Within r2SCAN, Ti2IrIn (space group P4/mmm) is found to have a per-atom electron population of the occupied Ti(3d) states of 2.9, a barycentre of the filled part of the Ti 3d band referenced to the Fermi energy of -1.92 eV, a per-atom electron population of the occupied Ir(5d) states of 7.9, a barycentre of the filled part of the Ir 5d band referenced to the Fermi energy of -3.50 eV, a per-atom electron population of the occupied In(5s) states of 1.1 and a barycentre of the filled part of the In 5s band referenced to the Fermi energy of -6.26 eV.
PbSb4S7 (space group P2_1/m) was studied in r2SCAN+rVV10, where its per-atom electron population of the occupied S(3p) states equals 4.6 and its normalized first moment of the occupied S 3p projected density of states about the VBM equals -2.65 eV.
Within r2SCAN, SrPtH3 (space group C2/c) is found to have a per-atom electron population of the occupied Pt(5d) states of 9.1, a normalized first moment of the occupied Pt 5d projected density of states about the VBM of -2.20 eV, a per-atom electron population of the occupied H(1s) states of 1.4 and a normalized first moment of the occupied H 1s projected density of states about the VBM of -3.94 eV.
Within r2SCAN, PtCu14Zn (space group Amm2) is found to have a per-atom electron population of the occupied Pt(5d) states of 9.3, a barycentre of the filled part of the Pt 5d band referenced to the Fermi energy of -3.68 eV, a per-atom electron population of the occupied Cu(3d) states of 9.8, a barycentre of the filled part of the Cu 3d band referenced to the Fermi energy of -2.93 eV, a per-atom electron population of the occupied Zn(3d) states of 10 and a barycentre of the filled part of the Zn 3d band referenced to the Fermi energy of -7.66 eV.
NaMgTiCl6 (space group C2/c) was studied in r2SCAN+U, where its per-atom electron population of the occupied Ti(3d) states equals 2.4, its normalized first moment of the occupied Ti 3d projected density of states about the VBM equals -2.56 eV, its per-atom electron population of the occupied Cl(3p) states equals 5.6 and its normalized first moment of the occupied Cl 3p projected density of states about the VBM equals -3.09 eV.
SrAu2Sn2 (space group P2_1/m) was studied in r2SCAN, where its per-atom electron population of the occupied Au(5d) states equals 9.7, its barycentre of the filled part of the Au 5d band referenced to the Fermi energy equals -5.00 eV, its per-atom electron population of the occupied Sn(5s) states equals 1.6, its barycentre of the filled part of the Sn 5s band referenced to the Fermi energy equals -7.37 eV, its per-atom electron population of the occupied Sn(5p) states equals 3.1 and its barycentre of the filled part of the Sn 5p band referenced to the Fermi energy equals -3.01 eV.
Within r2SCAN, Y2Zn7Ga (space group P-4m2) is found to have a per-atom electron population of the occupied Y(4d) states of 2.6, a barycentre of the filled part of the Y 4d band referenced to the Fermi energy of -1.95 eV, a per-atom electron population of the occupied Zn(3d) states of 10, a barycentre of the filled part of the Zn 3d band referenced to the Fermi energy of -7.46 eV, a per-atom electron population of the occupied Ga(4s) states of 1.5 and a barycentre of the filled part of the Ga 4s band referenced to the Fermi energy of -6.69 eV.
Within r2SCAN, V6MoRu (space group Amm2) is found to have a per-atom electron population of the occupied V(3d) states of 3.9, a barycentre of the filled part of the V 3d band referenced to the Fermi energy of -1.52 eV, a per-atom electron population of the occupied Mo(4d) states of 5.4, a barycentre of the filled part of the Mo 4d band referenced to the Fermi energy of -2.47 eV, a per-atom electron population of the occupied Ru(4d) states of 7.3 and a barycentre of the filled part of the Ru 4d band referenced to the Fermi energy of -3.24 eV.
Within r2SCAN+rVV10, K3ScS3 (space group C2/m) is found to have a per-atom electron population of the occupied K(3p) states of 6.0, a normalized first moment of the occupied K 3p projected density of states about the VBM of -12.82 eV, a per-atom electron population of the occupied Sc(3d) states of 1.7, a per-atom electron population of the occupied S(3p) states of 5.1 and a normalized first moment of the occupied S 3p projected density of states about the VBM of -0.93 eV.
La3Mg4Ga4 (space group Immm) was studied in r2SCAN, where its per-atom electron population of the occupied La(5d) states equals 2.3, its barycentre of the filled part of the La 5d band referenced to the Fermi energy equals -1.57 eV, its per-atom electron population of the occupied La(4f) states equals 0.1, its barycentre of the filled part of the La 4f band referenced to the Fermi energy equals -0.99 eV, its per-atom electron population of the occupied Ga(4s) states equals 1.3 and its barycentre of the filled part of the Ga 4s band referenced to the Fermi energy equals -5.98 eV.
BaCu2S2 (space group Fddd) was studied in r2SCAN, where its per-atom electron population of the occupied Ba(5p) states equals 6.0, its normalized first moment of the occupied Ba 5p projected density of states about the VBM equals -13.81 eV, its per-atom electron population of the occupied Cu(3d) states equals 9.8, its normalized first moment of the occupied Cu 3d projected density of states about the VBM equals -2.32 eV, its per-atom electron population of the occupied S(3p) states equals 5.2 and its normalized first moment of the occupied S 3p projected density of states about the VBM equals -4.03 eV.
PuSbOSe2 (space group P4/nmm) was studied in r2SCAN+rVV10, where its per-atom electron population of the occupied Pu(6d) states equals 1.4, its barycentre of the filled part of the Pu 6d band referenced to the Fermi energy equals -4.59 eV, its per-atom electron population of the occupied Pu(5f) states equals 5.1, its barycentre of the filled part of the Pu 5f band referenced to the Fermi energy equals -1.39 eV, its per-atom electron population of the occupied Sb(5s) states equals 1.9 and its barycentre of the filled part of the Sb 5s band referenced to the Fermi energy equals -9.22 eV.